a vertical PtTeS/Mo0.75W0.25Se2 heterostructure of monolayers was studied in r2SCAN+rVV10, where its binding energy equals 16.53 meV/Å², its spacing equals 3.338 Å and its interface dipole equals 0.229 eV. R-3m Bi(0001) on P-3m1 HfSe2(0001) was studied in r2SCAN+rVV10 with HSE06 band edges (remark: this method failed a lab check: a barrier's change between two metals on one substrate), where its electron barrier equals 0.20 eV and its hole barrier equals 0.79 eV.